With HSE06 with spin-orbit coupling where it matters, at 300 K, we obtain for Ag₂MgSnS₄ (I-4) a HSE06 density-of-states hole mass mdh of 1.15 m_0.
Calculations on PuHCl₅ (C2/c) with r2SCAN+rVV10 yield a 300 K effective density of valence-band states NV of 2e+20 cm⁻³, a spacing between the uppermost valence band and the next one of like spin of 0.00 eV and a depth of the opposite-spin valence-band top below the VBM of 0.76 eV.
Experiment gives Fe0.92O (alloy, NaCl structure (B1), Fm-3m) a bulk modulus of 147 GPa (298 K, isothermal, hydrostatic in neon, pressure derivative fixed at 4, x-ray diffraction compression). Experiment gives Fe0.92O (alloy, rock salt, Fm-3m) a shear modulus of 46.1 GPa (single crystal, 298 K, Hill average from single-crystal constants, resonance) and a Poisson's ratio of 0.383 (single crystal, 298 K, Hill average from single-crystal constants, resonance). Experiment gives Fe0.92O (alloy, wustite, NaCl type, Fm-3m) a density of 5.624 g/cm³. Calculations on Fe₂₃O₂₅ (P-1) with r2SCAN+U yield a modulus of rigidity of 67.7 GPa, a Young's modulus E of 179 GPa, a Poisson's ratio of 0.32, a mass per unit volume of 5.63 g/cc, an incompressibility K of 169 GPa and a universal anisotropic index of 0.14.
With r2SCAN with HSE06 band edges, we obtain for Rb vacancy in Rb2Ag4S3 (C2/m) (site 4i at 0.17 0 0.34) a (0/−) CTL above the VBM of 0.03 eV and a (0/−) CTL below the CBM of 0.91 eV.
Calculations on BaGdCuTe₃ (Cmcm) (at a temperature of 600 K) with r2SCAN+rVV10 yield a κL of 0.79 W/(m·K), a lattice contribution to thermal conductivity in the isotopically pure limit of 0.79 W/(m·K), a lattice thermal conductivity at a grain size of 100 nm of 0.69 W/(m·K), a thermal diffusivity due to phonons of 0.60 mm²/s, a heat capacity at constant volume (Cv) of 1.32 MJ/(m³ K) and a heat-capacity-weighted phonon–phonon linewidth in per cent of frequency of 6.3.
With r2SCAN+rVV10, we obtain for high-pressure monoclinic NbS₃ an isolated-layer ionization energy IE (work function if metallic) of 5.11 eV, a work function difference ΔΦ between the two faces of a free-standing layer of 0.00 eV, a calculated bulk-to-monolayer band-gap widening of 0.00 eV, a net magnetic moment per unit area of a freestanding monolayer of 0 μB per nm² and an energy of exfoliation of 23.8 meV/Å².
Calculations on PbSnSeTe (Amm2) (-1% isotropic strain within the (010) plane) with DFT-HSE06 yield a calculated minimum direct band gap of 0.756 eV.
Calculations on La₂NbRh₄As₃ (P-4m2) with DFT-r2SCAN yield an ε″ (interband, 3 eV) of 17 and an ε″ (interband, 5 eV) of 10.
Calculations on GdAg₃Br₆ (C2) with r2SCAN+rVV10 shifted to the HSE06 gap yield a static index of refraction (electronic only) of 2.01, an electronic contribution to the dielectric constant of 4.06, an index of refraction at 589 nm of 2.07, a birefringence Δn at long wavelengths of 0.015, a birefringence value (Δn) at λ = 589 nm of 0.018 and an Abbe coefficient of 26.
Calculations on Na₂CdMoF₈ (C2/m) with r2SCAN+U yield a hole effective mass along the b axis of 22 m_0.
With DFT-r2SCAN, we obtain for Y5AuSe4 (I4/m) a reflectivity at 450 nm of 28 %, a reflectivity at 550 nm of 40 %, a reflectivity at 633 nm of 44 % and a reflectivity at 650 nm of 46 %.
Calculations on double-layer ZnPSe₃ with r2SCAN+rVV10 yield a normal stiffness per unit area of 47.5 GPa/nm, a tangential interface stiffness (Kt) of 9.27 GPa/nm and a vertical distance between the layers' facing surface atoms of 2.62 Å.